* Na$_{2}$PdH$_{6}$ in Fm$\bar{3}$m, cubic: r²SCAN shifted to the HSE06 gap refractive index at long wavelengths 1.91, electronic permittivity 3.64, refractive index at 589 nm 1.97, Abbe number 19, onset of direct absorption at 1 per μm 4.70 eV, calculated onset above band gap 0.85 eV
* LaCuTeSe in P2$_{1}$/c, monoclinic: r²SCAN+rVV10 shifted to the HSE06 gap refractive index at long wavelengths 3.25, electronic permittivity 10.6, refractive index at 589 nm 3.92, birefringence at long wavelengths 0.199, birefringence at 589 nm 0.455, onset of direct absorption at 1 per μm 1.08 eV
* Ba$_{5}$Bi$_{5}$O$_{13}$ in C2, monoclinic: r²SCAN shifted to the HSE06 gap refractive index at long wavelengths 2.46, electronic permittivity 6.06, refractive index at 589 nm 2.51, birefringence at long wavelengths 0.114, birefringence at 589 nm 0.285, onset of direct absorption at 1 per μm 1.01 eV
* Y$_{4}$MnSe$_{7}$ in Cm, monoclinic: r²SCAN+rVV10 shifted to the HSE06 gap refractive index at long wavelengths 2.70, electronic permittivity 7.31, refractive index at 589 nm 2.98, birefringence at long wavelengths 0.077, birefringence at 589 nm 0.133, onset of direct absorption at 1 per μm 2.14 eV
* MnHf(AsO4)2 in I-4m2: r²SCAN+U shifted to the HSE06 gap refractive index at long wavelengths 1.89, electronic permittivity 3.59, refractive index at 589 nm 1.92, birefringence at long wavelengths 0.110, birefringence at 589 nm 0.114, Abbe number 46
* Nd$_{2}$GeB$_{2}$O$_{8}$ in Pbcn, orthorhombic: r²SCAN shifted to the HSE06 gap refractive index at long wavelengths 1.84, electronic permittivity 3.37, refractive index at 589 nm 1.86, birefringence at long wavelengths 0.045, birefringence at 589 nm 0.047, Abbe number 59
* BaLaAuSe3 in P21/m: r²SCAN+rVV10 shifted to the HSE06 gap refractive index at long wavelengths 2.63, electronic permittivity 6.91, refractive index at 589 nm 2.98, birefringence at long wavelengths 0.112, birefringence at 589 nm 0.156, onset of direct absorption at 1 per μm 1.54 eV
* K$_{2}$LiSbO$_{4}$ in I$\bar{4}$, tetragonal: r²SCAN shifted to the HSE06 gap refractive index at long wavelengths 1.68, electronic permittivity 2.83, refractive index at 589 nm 1.71, birefringence at long wavelengths 0.017, birefringence at 589 nm 0.017, Abbe number 33
* orthorhombic Rb₂PdI₃F in No. 38: r²SCAN+rVV10 shifted to the HSE06 gap refractive index at long wavelengths 2.03, electronic permittivity 4.14, refractive index at 589 nm 2.24, birefringence at long wavelengths 0.492, birefringence at 589 nm 0.806, onset of direct absorption at 1 per μm 2.47 eV
* AgAuF$_{5}$ in P$\bar{1}$, triclinic: r²SCAN shifted to the HSE06 gap refractive index at long wavelengths 2.20, electronic permittivity 4.82, refractive index at 589 nm 2.79, birefringence at long wavelengths 1.135, birefringence at 589 nm 2.271, onset of direct absorption at 1 per μm 2.51 eV
* CdNiF$_{4}$ in Cmmm, orthorhombic: r²SCAN+U shifted to the HSE06 gap refractive index at long wavelengths 1.54, electronic permittivity 2.38, refractive index at 589 nm 1.56, birefringence at long wavelengths 0.030, birefringence at 589 nm 0.031, Abbe number 62
* CrH$_{2}$P$_{3}$O$_{10}$·2H$_{2}$O in P2/c, monoclinic: r²SCAN+U+rVV10 shifted to the HSE06 gap refractive index at long wavelengths 1.58, electronic permittivity 2.49, refractive index at 589 nm 1.59, birefringence at long wavelengths 0.047, birefringence at 589 nm 0.049, Abbe number 67
* trigonal GdMg₂MnH₈ in No. 164: r²SCAN shifted to the HSE06 gap refractive index at long wavelengths 2.40, electronic permittivity 5.76, refractive index at 589 nm 2.60, birefringence at long wavelengths 0.215, birefringence at 589 nm 0.293, onset of direct absorption at 1 per μm 2.49 eV
* MgAl$_{2}$Te$_{4}$ in I$\bar{4}$, tetragonal: r²SCAN+rVV10 shifted to the HSE06 gap refractive index at long wavelengths 2.54, electronic permittivity 6.47, refractive index at 589 nm 2.74, birefringence at long wavelengths 0.012, birefringence at 589 nm 0.025, Abbe number 10
* MgMn$_{2}$(PO$_{4}$)$_{2}$F$_{2}$ in P$\bar{1}$, triclinic: r²SCAN+U shifted to the HSE06 gap refractive index at long wavelengths 1.75, electronic permittivity 3.07, refractive index at 589 nm 1.80, birefringence at long wavelengths 0.200, birefringence at 589 nm 0.241, Abbe number 19
* Yb(BH$_{4}$)$_{2}$ in P4$_{2}$/m, tetragonal: r²SCAN shifted to the HSE06 gap refractive index at long wavelengths 1.78, electronic permittivity 3.18, refractive index at 589 nm 1.84, birefringence at long wavelengths 0.033, birefringence at 589 nm 0.040, Abbe number 16
* C$_{14}$H$_{8}$Se$_{2}$ in P2$_{1}$/c, monoclinic: r²SCAN+rVV10 shifted to the HSE06 gap refractive index at long wavelengths 2.05, electronic permittivity 4.22, refractive index at 589 nm 2.19, birefringence at long wavelengths 0.584, birefringence at 589 nm 0.734, Abbe number 8.6
* Sr$_{2}$FeCrAsO$_{3}$ in P4/nmm, tetragonal: r²SCAN shifted to the HSE06 gap refractive index at long wavelengths 2.75, electronic permittivity 7.59, refractive index at 589 nm 3.37, birefringence at long wavelengths 0.337, birefringence at 589 nm 0.676, onset of direct absorption at 1 per μm 1.29 eV
* Na$_{2}$TbWO$_{4}$(PO$_{4}$) in Ibca, orthorhombic: r²SCAN shifted to the HSE06 gap refractive index at long wavelengths 1.70, electronic permittivity 2.90, refractive index at 589 nm 1.72, birefringence at long wavelengths 0.041, birefringence at 589 nm 0.043, Abbe number 48
* BiInTeS$_{2}$ in P2$_{1}$/m, monoclinic: r²SCAN+rVV10 shifted to the HSE06 gap refractive index at long wavelengths 3.35, electronic permittivity 11.2, refractive index at 589 nm 4.41, birefringence at long wavelengths 0.276, birefringence at 589 nm 0.847, onset of direct absorption at 1 per μm 2.01 eV
* Li$_{4}$FeTeO$_{6}$ in C2, monoclinic: r²SCAN+U shifted to the HSE06 gap refractive index at long wavelengths 1.85, electronic permittivity 3.44, refractive index at 589 nm 1.89, birefringence at long wavelengths 0.041, birefringence at 589 nm 0.057, onset of direct absorption at 1 per μm 3.09 eV
* HgMnI$_{2}$ in R$\bar{3}$m, rhombohedral: r²SCAN+U+rVV10 shifted to the HSE06 gap refractive index at long wavelengths 2.31, electronic permittivity 5.32, refractive index at 589 nm 2.45, birefringence at long wavelengths 0.021, birefringence at 589 nm 0.030, Abbe number 11
* MgCdGe$_{2}$O$_{6}$ in C2/c, monoclinic: r²SCAN shifted to the HSE06 gap refractive index at long wavelengths 1.81, electronic permittivity 3.28, refractive index at 589 nm 1.84, birefringence at long wavelengths 0.031, birefringence at 589 nm 0.029, Abbe number 39
* HgCd2SeS2 in Cmc21: r²SCAN+rVV10 shifted to the HSE06 gap refractive index at long wavelengths 2.53, electronic permittivity 6.38, refractive index at 589 nm 2.68, birefringence at long wavelengths 0.011, birefringence at 589 nm 0.065, onset of direct absorption at 1 per μm 1.43 eV